First-principles data

Formula	Symmetry	Case	Theory	Work function [eV]
Ho4S3	R-3m	(0001) surface	DFT-r2SCAN	3.85
Ba2La3Si7 (11-20) surface	P-62m	top layer Si, then Si and 2 La	DFT-r2SCAN	3.82
ScRh2Si2	I4/mmm	(101) surface, ending in Sc over Rh	DFT-r2SCAN	3.24
AuIn2 (311) surface	Fm-3m	7.9-Å-thick slab	DFT (LDA)	4.44
AgAuCuSn	-	(010) slab, slab thickness of about 9 Å, surface indexed in the ordered cell	MGGAC	4.59
Al8Cr4Dy (101) surface	I4/mmm	top layer half a plane of Al, then DyCr2Al2	DFT-r2SCAN	4.01
Cu2HfSn4Ti (001) surface	P4mm	top layer 2 Sn, then Hf	DFT-r2SCAN	4.69
RhSi3Y2 (0001) surface	P6_3/mmc	top layer half a plane of Y, then Rh	DFT-r2SCAN	2.30
Ir2SiY2 (001) surface	Immm	-	DFT-r2SCAN	2.48
Ta3W (112) surface	Immm	-	DFT-r2SCAN	4.83
Ti3Ge	I-4	(100) surface, ending in Ti over Ge and Ti	DFT-r2SCAN	3.80
Nb3W	Cmme	(110) surface	DFT-r2SCAN	3.93
C15 Mo2Zr (110) surface	Fd-3m	top layer half a plane of Mo, then ZrMo	DFT-r2SCAN	3.96
Co2Ga3La3 (010) surface	C2/m	8.7-Å-thick slab	DFT-r2SCAN	3.28
CaGa2Ru (100) surface	Pnma	11.0-Å-thick slab	DFT-PBEsol	4.10
Al3NiY3Zn2 (10-10) surface	P-62m	12.0-Å-thick slab	BLYP	2.07